Simulation summary

crystal	space group	method	result
NH4BAsO4F	Cc	r2SCAN+rVV10	mean N on-site force constant 1048 N/m; mean H on-site force constant 262 N/m; mean B on-site force constant 512 N/m; mean As on-site force constant 813 N/m; mean O on-site force constant 337 N/m; mean F on-site force constant 216 N/m
CuCrHfS4 (copper chromium hafnium sulfide)	Cm	r²SCAN	mean Cu on-site force constant 72 N/m; mean Cr on-site force constant 161 N/m; mean Hf on-site force constant 173 N/m; mean S on-site force constant 145 N/m
ZnBeS2 (zinc beryllium sulfide)	Pmn21	r²SCAN	mean Zn on-site force constant 126 N/m; mean Be on-site force constant 127 N/m; mean S on-site force constant 176 N/m
Ta4N5 (tantalum nitride)	I4/m	r²SCAN	mean Ta on-site force constant 290 N/m; mean N on-site force constant 259 N/m
BaCa2(CO3)2F2	Cmcm	r²SCAN	mean Ba on-site force constant 87 N/m; mean Ca on-site force constant 140 N/m; mean C on-site force constant 905 N/m; mean O on-site force constant 386 N/m; mean F on-site force constant 73 N/m
Ag2ZnGeTe4	I-4	r2SCAN+rVV10	mean Ag on-site force constant 54 N/m; mean Zn on-site force constant 85 N/m; mean Ge on-site force constant 155 N/m; mean Te on-site force constant 116 N/m
CaAuIn2	Cmcm	r²SCAN	mean Ca on-site force constant 55 N/m; mean Au on-site force constant 83 N/m; mean In on-site force constant 84 N/m
Ga2Te5	I4/m	r2SCAN+rVV10	mean Ga on-site force constant 122 N/m; mean Te on-site force constant 92 N/m
K4IrO4 (potassium iridium oxide)	C2/m	r²SCAN	mean K on-site force constant 48 N/m; mean Ir on-site force constant 512 N/m; mean O on-site force constant 167 N/m
FeInF6 (iron indium fluoride)	R-3	r2SCAN+U	mean Fe on-site force constant 334 N/m; mean In on-site force constant 335 N/m; mean F on-site force constant 127 N/m
CaHI	P4/nmm	r2SCAN+rVV10	mean Ca on-site force constant 80 N/m; mean H on-site force constant 48 N/m; mean I on-site force constant 52 N/m
BiNiIrO6 (bismuth nickel iridium oxide)	P42nm	r2SCAN+U	mean Bi on-site force constant 342 N/m; mean Ni on-site force constant 195 N/m; mean Ir on-site force constant 684 N/m; mean O on-site force constant 215 N/m